DFT results

With r2SCAN, we obtain for the (11-21) face of trigonal V2Mn4Al3 (P-3m1, No. 164) a surface energy of 2.00 J m⁻².

Calculations on CB electrons in defect chalcopyrite HgAl2Te4 with HSE06 + SOC yield a thermoelectric power (TEP) at room temperature with doping of 1e+18 per cubic centimetre of -426 uV/K, a thermoelectric power (TEP) at room temperature with doping of 1e+19 per cubic centimetre of -236 uV/K, a thermoelectric power (TEP) at room temperature with doping of 1e+20 per cubic centimetre of -88 uV/K and a thermoelectric power (TEP) at room temperature with doping of 1e+21 per cubic centimetre of -22 uV/K.